DFT results

Formula & Symmetry & Case & Method & Remark & Result \\
\hline
pyrochlore-type In$_{2}$Si$_{2}$O$_{7}$ & - & - & r²SCAN & - & wavenumber of the most intense infrared band 489 cm^-1; band strength A of the most intense IR absorption 4520 km/mol; combined IR intensity of all vibrational modes 9881 km/mol; highest longitudinal-optic (LO) polar mode frequency 831 cm^-1 \\
Yb$_{5}$Pt$_{3}$ & P6$_{3}$/mcm & - & r²SCAN & - & mean Bader charge on ytterbium atoms 1.24 e; mean Bader charge on platinum atoms -2.07 e \\
Y$_{4}$SbP$_{2}$Se & P2/m & cell parameters taken from Y$_{4}$AsP$_{2}$Se & MACE-MPA-0 (machine-learned potential) & - & lowest optical phonon frequency at Γ (imaginary shown as negative) 82.87 cm^-1 \\
K$_{2}$MnF$_{5}$ & C2/c & - & HSE & - & calculated band-gap energy 4.04 eV \\
UCo$_{5}$Si$_{3}$ & P4/mmm & +1.5% (001) biaxial strain & HSE & - & calculated band-gap energy 0.00 eV \\
Na3Ga(HPO4)(PO4)(OH) & C2/m & - & r²SCAN & - & V$_{zz}$(Ga) 4.37 ×10²¹ V/m²; quadrupole asymmetry parameter for gallium 0.74; magnitude of the Ga quadrupole coupling constant 18.1 MHz; Ga NQR frequency ν$_{NQR}$ (highest line) 9.84 MHz \\
chalcopyrite AgInTe$_{2}$ & - & under uniaxial strain of +2.25% in the [110] direction & r²SCAN & - & lowest optical phonon frequency at Γ (imaginary shown as negative) 28.86 cm^-1 \\
BiInTe$_{3}$ & P2$_{1}$/m & CB electrons & HSE06 + spin-orbit coupling & - & largest ratio of power factor to scattering time at 300 K 4.3 ×10¹⁰ W/(m K² s); largest ratio of power factor to scattering time at 600 K 9.0 ×10¹⁰ W/(m K² s); largest ratio of power factor to scattering time at 900 K 12 ×10¹⁰ W/(m K² s) \\
Ca$_{4}$Mn$_{2}$Al$_{2}$O$_{11}$ & Fmmm & - & r²SCAN+U & - & elastic modulus c$_{11}$ 289 GPa; elastic modulus c$_{12}$ 101 GPa; elastic modulus c$_{13}$ 102 GPa; elastic modulus c$_{22}$ 284 GPa; elastic modulus c$_{23}$ 130 GPa; elastic modulus c$_{33}$ 251 GPa \\
VSi & P213 & - & DFT-LDA & doubtful: it includes the strain energy of another functional's geometry & E$_{f}$ -0.50 eV/atom \\
BaCl$_{4}$ & P$\bar{1}$ & - & r²SCAN+rVV10 shifted to the HSE06 gap & - & optical absorption edge at 10 μm⁻¹ (direct transitions only) 4.17 eV; direct absorption coefficient at 589 nm 0.00 per μm; ideal solar cell efficiency for a 0.5 μm thick absorber with direct absorption only 0.0 % \\
Sr2MnMoO6 & P21/c & - & r²SCAN+U and HSE06 & - & highest longitudinal-optic (LO) polar mode frequency 740 cm^-1 \\